Simulation summary

| compound | symmetry | case | functional | remark | result |
|---|---|---|---|---|---|
| TiMnTe4 | P2/m, #10 | - | HSE | - | computed E_gap 0.00 eV |
| AlFeMnMoV | R3m, #160 | (11-20) surface, d_slab = 8.1 Å | r²SCAN | - | avg. NN distance r_NN 2.365 Å; geometric slab thickness excluding atomic radii 6.483 Å; minimum atomic pair distance r_min 2.280 Å |
| IrSi/Si(111) metal-semiconductor junction, with interfacial Y | - | - | r²SCAN with HSE06 band edges | this method failed its lab check | n-type Schottky barrier height 0.41 eV; p-type Schottky barrier height 0.71 eV |
| Sr2MgReO6 | C2/m | - | r²SCAN | - | optical dielectric constant (real part, 633 nm) 4.2; optical dielectric constant (imaginary part, 633 nm) 0.04 |
| BaGeS2 | P21/c, #14 | - | r²SCAN+rVV10 | - | hole effective mass at 3° from the c* axis 1.2 m0; m_h at 3° to [100] 1.5 m0; effective mass of holes in the b direction 2.5 m0 |
| Cu2AgCl6 | P-1, #2 | - | r²SCAN+rVV10 | - | electron density-of-states effective mass 1.7 m0; N_c at 300 K 5.6e+19 cm⁻³; separation between the lowest conduction band and the next one of the same spin 0.37 eV; absolute energy difference between the majority- and minority-spin conduction band edges 4.26 eV; effective mass of a hole (m*_h) 2.7 m0; effective hole mass for density of states calculations 3.2 m0 |
| Ag(100)/AgInO2(01-12) interface | - | - | r²SCAN+rVV10 | this method failed a lab check: work of separation | interfacial work of separation 1.22 J/m2 |
| HfBa3F10 | Cmcm, #63 | - | r²SCAN | - | number of electrons in occupied 5p states per Ba atom 5.9; centre of gravity of the occupied Ba 5p states with respect to the top of the valence band -8.33 eV; number of electrons in occupied 5d states per Hf atom 1.4; centre of gravity of the occupied Hf 5d states with respect to the top of the valence band -2.66 eV; number of electrons in occupied 2p states per F atom 5.7; centre of gravity of the occupied F 2p states with respect to the top of the valence band -1.24 eV |
| BaS2 | C2/c, #15 | free carriers (electrons) | r²SCAN + spin-orbit coupling | - | Seebeck coefficient (1e+18 cm⁻³ doping, 300 K) -681 μV/K; Seebeck coefficient (1e+19 cm⁻³ doping, 300 K) -484 μV/K; Seebeck coefficient (1e+20 cm⁻³ doping, 300 K) -290 μV/K; Seebeck coefficient (1e+21 cm⁻³ doping, 300 K) -108 μV/K |
| Ti6TaRh5 | Immm | - | r²SCAN | - | CIE 1976 lightness 83; CIELAB a* -1; CIE b* 12; colour coordinate C* (CIELAB) 12 |
| InAs(110)/TiO2(110) (P42/mnm) | - | - | r²SCAN+rVV10 with HSE06 band edges | - | valence band step from the substrate to the film 1.92 eV; conduction band step from the substrate to the film -1.16 eV |
| Fm-3m KBr(110) on I-42d CuInSe2(110) | - | - | r²SCAN+rVV10 with HSE06 band edges | - | valence band step from the substrate to the film -2.65 eV; conduction band step from the substrate to the film 2.12 eV |
| sillimanite (Al2SiO5) | Pnma, #62 | - | r²SCAN | - | energy release (−ΔE) for reaction with water ice 0.29 eV per molecule; first-step gravimetric water uptake from ice, relative to the starting solid 11.1 % |
| Pb4Mg3Se7 | C2/m, #12 | (110) surface, d_slab = 8.0 Å | GGA-PBEsol | - | surface IP 5.03 eV |
| BiLuO4 | C2/c, #15 | - | GGA-PBEsol | - | hole conductivity effective mass (directional harmonic mean) 2.498 m0; VRH shear modulus G 57.45 GPa; E_Hill 152.1 GPa; Poisson's ratio from the Hill-averaged bulk and shear moduli 0.323; polycrystalline P-wave velocity 4.734 km/s |
| Ra2Ca(BO3)2 | C2/m | - | r²SCAN | - | electron density-of-states effective mass 0.42 m0; N_c at 300 K 6.8e+18 cm⁻³; energy of the next conduction band above the lowest one 0.66 eV; effective mass of a hole (m*_h) 3.1 m0; effective hole mass for density of states calculations 6.9 m0; valence band effective density of states N_v at 300 K 4.6e+20 cm⁻³ |